Calculated properties

## Mn12F23 (space group Imm2)
r2SCAN+U+rVV10 results
net magnetic moment μ: 0.26 μ_B/atom